First-principles data

## S2 Se4 Ti2 W1 in P3m1
HSE06+D3(BJ) results
calculated lowest direct band-gap energy E_dir: 1.260 eV

## La3PSe2 in C2/c
r2SCAN+rVV10 results
number of electrons in occupied 5d states per La atom: 2.0
number of electrons in occupied 4f states per La atom: 0.2
occupied La 4f band center relative to the Fermi level: -2.42 eV
number of electrons in occupied 3p states per P atom: 3.8
occupied P 3p band center relative to the Fermi level: -2.75 eV
number of electrons in occupied 4p states per Se atom: 4.5

## low quartz (SiO₂), substitutional C on the O site adjacent to substitutional Hf on the Si site (CO–HfSi)
PBE0 results
remark: C_O–Hf_Si(+4) can rearrange into a lower defect; C_O–Hf_Si(+4) has rearranged away from the named sites; C_O–Hf_Si(+4) may not be converged; C_O–Hf_Si(+3) has rearranged away from the named sites; C_O–Hf_Si(+3) may not be converged; the host may rearrange around C_O–Hf_Si(+3); the host may rearrange around C_O–Hf_Si(+4)
(4+/3+) defect level above the top of the valence band: 0.80 eV

## Ir3 Pt1 Rh12 in P4/mmm
r2SCAN results
elastic modulus c11: 475 GPa
elastic modulus c12: 214 GPa
elastic modulus c13: 212 GPa
elastic modulus c33: 473 GPa
elastic modulus c44: 201 GPa
elastic modulus c66: 206 GPa